DFT results

When AlIrY (Pnma) is calculated with r²SCAN, the states at the Fermi level per eV per atom of its element (Y 4d) is 0.62, the states at the Fermi level per eV per atom of its element (Ir 5d) is 0.36 and the states at the Fermi level per eV per atom of its element (Al 3p) is 0.47. When Cs2SnO12H6 (P-3) is calculated with r2SCAN+rVV10, the bulk modulus is 30 GPa. We ran r2SCAN+rVV10 on the (332) surface of Hg8In (I4/mmm) and found that its surface energy is 0.50 J/m². When Ni₄Pt₃Co (Imm2) is calculated with HSE (remark: doubtful: it includes the strain energy of another functional's geometry), the formation energy is -0.28 eV per atom. When BiInPd₅ (P4/mmm) is calculated with r²SCAN, the quadrupole coupling size (Bi) is 237 MHz and the highest NQR line (Bi) is 39.5 MHz. When Li at the Sr position (Li_{Sr}) in Bi₂Sr₂O₂S₃ (C2/m) is calculated with DD-RSH-CAM, the transition level above valence band (0/-1) is 0.00 eV and the transition level below conduction band (0/-1) is 2.27 eV. We ran r²SCAN on Al₃ZnIr₄ (R-3m) and found that its bulk modulus is 248 GPa. We ran r2SCAN+U+rVV10 shifted to the HSE06 gap on Fe₂BaCsBr₈ (P1) and found that its calculated onset above band gap is 0.09 eV, its onset of direct absorption at 10 per μm is 3.13 eV, its direct absorption at 589 nm is 0.18 per μm and its efficiency of an ideal solar cell 0.5 μm thick by direct absorption is 14.2 %. We ran r²SCAN on sillenite Bi₁₂SiO₂₀ (at a temperature of 300 K) and found that its cubic forces at classical thermal displacements percent of harmonic is 14, its four phonon percent of heat carrying phonons scattering is 19 and its tunnelling percent of conductivity is 55. When the neutral Gd vacancy (V_{Gd}) in Ru₂Gd₂O₇ (Fd-3m) (Gd-rich growth conditions) is calculated with r²SCAN, the unrelaxed formation energy is 11.06 eV and the change of net moment is 8 μB. When Co2VGe (P63/mmc) is calculated with r²SCAN, the states at the Fermi level per eV per atom of its element (Co 3d) is 0.60, the states at the Fermi level per eV per atom of its element (V 3d) is 0.43, the states at the Fermi level per eV per atom of its element (Ge 4s) is 0.009 and the states at the Fermi level per eV per atom of its element (Ge 4p) is 0.12. We ran r²SCAN on the (1 0 0) face of FeNb₄Si (P4/mcc) (terminated by a half-occupied layer of Si over Nb) and found that its work function is 4.16 eV. We ran r²SCAN on Ru₃CrV₂ (Cmmm) and found that its interband ε2 (0.5 eV) is 90, its interband ε2 (0.75 eV) is 62, its interband ε2 (1 eV) is 43, its interband ε2 (1.25 eV) is 42, its interband ε2 (1.5 eV) is 40 and its interband ε2 (2 eV) is 37. When CuZn7 (R-3m) is calculated with MACE-MPA-0 (machine-learned potential) (remark: doubtful), the formation energy is -0.01 eV per atom. We ran r²SCAN on NaRbGeF₆ (P312) and found that its field gradient Vzz (Rb) is -3.24 ×10²¹ V/m², its field gradient's asymmetry (Rb) is 0.00, its quadrupole coupling size (Rb) is 10.5 MHz, its highest NQR line (Rb) is 5.23 MHz, its field gradient Vzz (Na) is 0.95 ×10²¹ V/m² and its field gradient's asymmetry (Na) is 0.00. We ran GGA-PBEsol on Al₄InN₂Sb₃ (R3m) and found that its density of states within about 0.2 eV of the Fermi level is 0.280 states/eV per atom. When interstitial Sb (Sbᵢ) in monoclinic NaSbS₂ is calculated with r2SCAN with HSE06 band edges (remark: further charges may be stable), the transition level above valence band (0/-1) is 0.69 eV and the transition level below conduction band (0/-1) is 0.88 eV. We ran SG4 on CdCaOSe (P6₃mc) and found that its volume is 20.6 Å³ per atom. When Ru₃W (I4/mmm) is calculated with r²SCAN, the interband ε2 (0.5 eV) is 124, the interband ε2 (0.75 eV) is 110, the interband ε2 (1 eV) is 74, the interband ε2 (1.25 eV) is 49, the interband ε2 (1.5 eV) is 52 and the interband ε2 (2 eV) is 36. When TiSc₂CaO₆ (R3) is calculated with r²SCAN, the electron effective mass is 11.00 electron masses. We ran r²SCAN on Mg₂Si₂As₃P (C2) (remark: signs depend on the cell's orientation) and found that its piezoelectric strain coefficient (d14) is 3.8 pC/N, its piezoelectric strain coefficient (d16) is -3.7 pC/N, its piezoelectric strain coefficient (d21) is -1.0 pC/N, its piezoelectric strain coefficient (d22) is -0.1 pC/N, its piezoelectric strain coefficient (d23) is 1.2 pC/N and its piezoelectric strain coefficient (d25) is 0.6 pC/N. We ran r2SCAN+U on TlCrF3 (P4/mbm) and found that its distance to the next valence band of its spin is 0.17 eV. When NpBaNaBr₆ (P-31c) is calculated with r2SCAN+rVV10, the sizes of spin moments (with spin-orbit coupling, Np) is 3.64 μB and the net spin moment (with spin-orbit coupling) is 3.88 μB per formula unit. We ran r²SCAN on MgY₃N (Pm-3m) and found that its magnetic moment is 0.00 μB per atom.